Computed values

## Fe$_5$Si [No. 65]
DFT (r2SCAN) results
volume per atom: 12 Å³ per atom

## β-Al$_{0.5}$In$_{0.25}$Ga$_{1.25}$O$_3$/β-Al$_{1.25}$In$_{0.25}$Ga$_{0.5}$O$_3$ heterostructure on β-AlIn$_{0.5}$Ga$_{0.5}$O$_3$(−201)
a dielectric-dependent hybrid + SOC results
remark: this method failed a lab check: barrier for holes
hole barrier from β-Al$_{0.5}$In$_{0.25}$Ga$_{1.25}$O$_3$ into β-Al$_{1.25}$In$_{0.25}$Ga$_{0.5}$O$_3$: 0.328 eV

## Ca$_2$AlN$_4$ [No. 139]
DFT-PBEsol results
frequency of the lowest Γ-point optical mode (negative values denote imaginary frequencies): -45.42 cm^-1

## La2Ni2GeSi [P-6m2]
DFT (r2SCAN) results
compression modulus: 94 GPa

## Li$_9$Al$_4$Sn$_5$ [No. 164], (10-11) surface plane, outermost layer a half layer of Sn, subsurface Li and Li
DFT (r2SCAN) results
workfunction: 3.8 eV

## monoclinic WO$_3$ [No. 14], structure from r2SCAN relaxation
QSGW results
computed E$_g$: 4.1 eV
expt.: band gap = 2.6 eV

## polar orthorhombic HfO$_2$ [No. 29], complex of a vacancy on the hafnium sublattice and a hydrogen interstitial defect
PBE0 results
remark: the host may rearrange around v_Hf–H_i(+1); the host may rearrange around v_Hf–H_i(0)
transition level ε(+/0) measured from the VBM: 1.74 eV

## Ca$_3$Pt$_2$Zn$_2$P$_4$ [No. 164]
DFT (r2SCAN) results
elastic constant C$_{11}$: 187 GPa
elastic constant C$_{12}$: 89.4 GPa
elastic constant C$_{13}$: 43.0 GPa
elastic constant C$_{33}$: 123 GPa
elastic constant C$_{44}$: 35.4 GPa
elastic constant C$_{14}$: -3.8 GPa

## LiMg$_4$Fe$_2$H$_{13}$ [No. 194]
hybrid DFT (HSE06) results
computed E$_g$: 4.3 eV

## Ta$_2$NbTe$_6$ [No. 12]
r2SCAN+rVV10 results
compression modulus: 40 GPa

## NiTi$_4$O$_4$(PO$_4$)$_4$ [No. 14]
r2SCAN+U results
VB effective density of states at room temperature: 8.1e+19 cm^-3
spacing between the uppermost valence band and the next one of like spin: 0.00 eV
separation of the valence-band edges of the two spin channels: 0.11 eV

## Ti4AlC2Se [P-6m2]
r2SCAN+rVV10 results
N(E) within ~0.2 eV of E$_F$: 0.249 states/eV per atom